Within r²SCAN, V<sub>3</sub>SnS<sub>6</sub> [P6<sub>3</sub>/mcm] is found to have a mean atomic volume of 19.7 A^3/atom. Within r²SCAN, HfTiAu2 [P4mm] (at 10 GPa) is found to have a mean atomic volume of 17.1 A^3/atom. FeNiPt6 [P4/mmm] was studied in r²SCAN, where its mean atomic volume equals 14.5 A^3/atom. Ni<sub>3</sub>CdFr<sub>4</sub>F<sub>12</sub> [R-3m] was studied in r2SCAN+U, where its mean atomic volume equals 17.3 A^3/atom. MoTi [Imma] was studied in r²SCAN, where its mean atomic volume equals 16.0 A^3/atom. Zr<sub>2</sub>CO [Fd-3m] was studied in r²SCAN, where its mean atomic volume equals 12.6 A^3/atom. Within r²SCAN, SnHfO<sub>4</sub> [Cmmm] is found to have a mean atomic volume of 12.3 A^3/atom. RhIr<sub>2</sub>Fe [I-4m2] (at 4 GPa) was studied in r²SCAN, where its mean atomic volume equals 13.5 A^3/atom.